DFT results

chalcopyrite ZnGeSb₂ (I4̄2d, tetragonal) by HSE06+SOC -> S (undoped, 300 K) -236 μV K⁻¹, S (undoped, 600 K) -160 μV K⁻¹, S (undoped, 900 K) -130 μV K⁻¹
PdCaP₂O₇ (Imma, orthorhombic), palladium-on-calcium antisite defect by r2SCAN with HSE06 band edges (remark: further charges may be stable) -> zero-phonon line for hole capture in charge state -1 1.46 eV, Franck–Condon shift for hole capture at charge -1 0.34 eV, average vibrational quantum for hole capture by a center of charge -1 72 meV, lower limit of the Huang-Rhys parameter for hole capture at q = -1 4.7, classical nonradiative hole-trapping barrier (defect charge -1 before capture) 0.93 eV, emission peak energy for radiative hole capture in charge state -1 1.12 eV